## IrAs (P63/mmc)
r2SCAN results
unit cell volume: 66.31 Å³
number of atoms in the cell: 4
volume per atom: 16.58 Å³

## PtAu (R-3m)
EAM (force field) results
unit cell volume (hexagonal axes, 6 atoms): 95.73 Å³

## Y2InAlN4 (P2/m)
PBEsol results
unit cell volume: 99.09 Å³
number of formula units Z: 1
volume per atom: 12.39 Å³

## InGa3As3P (Amm2)
GFN1-xTB (tight binding) results
unit cell volume: 383.7 Å³
number of formula units Z: 2
volume per atom: 23.98 Å³

## MgRh6Sb4 (P-6m2)
r2SCAN results
unit cell volume (Z = 1): 202.5 Å³
volume per atom: 18.41 Å³

## MnBi2O6 (P-31m)
HISS results
remark: not the ground state; doubtful
unit cell volume (9 atoms): 117.6 Å³

## Sc2FeSiGe (C2/m)
HSE12s results
unit cell volume: 326.8 Å³
number of formula units Z: 4

## SrAuAl (Pnma)
MACE-MPA-0 (machine-learned potential) results
unit cell volume: 289.7 Å³
number of atoms in the cell: 12

## tetragonal bismuthyl bromide
SevenNet-l3i5+D3(BJ) (machine-learned potential) results
unit cell volume (6 atoms): 123.9 Å³

## Mg2RhAs (Fm-3m)
PBEsol results
unit cell volume: 261.0 Å³
number of formula units Z: 4
volume per atom: 16.31 Å³

## CsCl-type ruthenium monosilicide (Pm-3m)
r2SCAN results
unit cell volume: 24.94 Å³
number of formula units Z: 1
volume per atom: 12.47 Å³

## CdHgZn3S5 (Pm)
PBEsol results
unit cell volume: 429.7 Å³
number of atoms in the cell: 20
volume per atom: 21.48 Å³

## CdHgSTe (P3m1)
PET-MAD-S 1.6 (machine-learned potential) results
unit cell volume: 121.2 Å³
number of atoms in the cell: 4
volume per atom: 30.29 Å³

## Sm5Pd2Sb (I4/mcm)
r2SCAN results
unit cell volume (32 atoms): 863.0 Å³

## germanium(IV) nitride (Ge3N4) (I-43d)
HSE06 results
unit cell volume: 314.2 Å³
number of formula units Z: 4

## CsCl-type CoSi (Pm-3m)
PET-OMat-S (machine-learned potential) results
unit cell volume (2 atoms): 21.60 Å³